DFT results

Sc₄RuCo (space group I422, No. 97); MACE-MPA-0 (machine-learned potential); unit cell volume (12 atoms) 227.0 Å³; volume per atom 18.92 Å³
B₆N₃AsP₂ (space group P31m, No. 157); GFN1-xTB (tight binding); conventional cell volume 110.7 Å³; number of atoms in the cell 12
H₄MnP₃NS₆ (space group R3, No. 146); DFT-PBEsol; cell volume (hexagonal axes, Z = 3) 734.5 Å³
Ge2Si (space group P3m1); GFN1-xTB (tight binding); unit-cell volume 282.0 Å³; number of atoms in the cell 12; volume per atom 23.50 Å³
ordered Hf₀.₂₅Zr₀.₇₅O₂ (space group P1, No. 1); WC; volume of the unit cell (12 atoms) 134.6 Å³; volume per atom 11.22 Å³
Mn₁₀B₄AsP (space group I422, No. 97); DFT-r2SCAN; unit cell volume 328.3 Å³; number of atoms in the cell 32
RbCaCuH₄ (space group P2₁/m, No. 11); DFT-r2SCAN; cell volume 213.8 Å³; number of formula units Z 2
InScPI (space group P4mm, No. 99); rev-vdW-DF2; conventional cell volume (4 atoms) 119.8 Å³; volume per atom 29.94 Å³
HCdOCl (space group P6₃mc, No. 186); DFT-r2SCAN; conventional cell volume (Z = 2) 120.9 Å³
Ba₂Cu₂ThSe₅ (space group C2/m, No. 12); DFT-r2SCAN; unit cell volume (20 atoms) 537.4 Å³
Pb₂Ti₃O₈ (space group P2₁/m, No. 11); r²SCANh; unit cell volume 350.0 Å³; number of formula units Z 2
In₂GeO₂ (space group I4/mmm, No. 139); DFT-r2SCAN; unit cell volume (Z = 2) 164.1 Å³
CdCN2 (space group R-3m); MACE-MPA-0 (machine-learned potential); unit cell volume (hexagonal axes) 165.0 Å³; number of formula units Z 3
InGaY₂N₄ (space group Pm, No. 6); DFT-r2SCAN; unit-cell volume 126.3 Å³; number of formula units Z 1
Al₆C₃N₂ (space group R3̄m, No. 166); DFT-r2SCAN; cell volume (hexagonal axes) 357.1 Å³; number of atoms in the cell 33
LiCu6Ge (space group P-6m2); DFT-r2SCAN; cell volume 95.28 Å³; number of formula units Z 1; volume per atom 11.91 Å³
Ba₃TiSe₅ (space group I4/mcm, No. 140); DFT-r2SCAN; unit cell volume 1121 Å³; number of formula units Z 4; volume per atom 31.15 Å³
MoWO₅ (space group Amm2, No. 38); CHGNet 0.3.0 (machine-learned potential); volume of the conventional unit cell (Z = 2) 199.1 Å³
Ag₂Sc₂SSe₃ (space group C2, No. 5); DFT-PBEsol; unit-cell volume (16 atoms) 410.9 Å³
K₈Ba₈Nb₈PoS₃₁ (space group Pm, No. 6); HSEsol; unit cell volume (56 atoms) 1593 Å³
Ti3AlC (space group Pm-3m); DFT (LDA); conventional cell volume 69.48 Å³; number of formula units Z 1
MgPd₂Al₅ (space group Immm, No. 71); DFT-r2SCAN; conventional cell volume 273.6 Å³; number of atoms in the cell 16
YInBr₆ (space group C2, No. 5); r²SCAN+rVV10; conventional cell volume (16 atoms) 521.1 Å³; volume per atom 32.57 Å³
GePb₂C₂Sn (space group I4̄m2, No. 119); DFT-r2SCAN; unit cell volume 264.0 Å³; number of atoms in the cell 12; volume per atom 22.00 Å³
AgScSn₂Te₄ (space group P2/m, No. 10); r²SCAN+rVV10; conventional cell volume 231.3 Å³; number of formula units Z 1; volume per atom 28.91 Å³
IrSiSe (space group P21/c); DFT-r2SCAN; unit cell volume 208.2 Å³; number of atoms in the cell 12; volume per atom 17.35 Å³
TiNbAl₆ (space group P4/mmm, No. 123); vdW-DF3-opt1; unit cell volume 125.3 Å³; number of atoms in the cell 8
InBi2 (space group P6/mmm); r²SCAN+rVV10; cell volume V 92.15 Å³; number of formula units Z 1; volume per atom 30.72 Å³
zinc-blende ZnS (space group F-43m); Stillinger-Weber (force field); unit cell volume 158.0 Å³; number of atoms in the cell 8; volume per atom 19.75 Å³
Ti₄Mn₃Fe (space group I4/mmm, No. 139); DFT-r2SCAN; cell volume 413.8 Å³; number of formula units Z 4
TiO2 (space group I4/mmm); DFT-HSE06; unit cell volume (Z = 8) 415.0 Å³; volume per atom 17.29 Å³
Ba₂HfMoO₆ (space group P4/mmm, No. 123); DFT-HSE06; volume of the unit cell (Z = 1) 139.2 Å³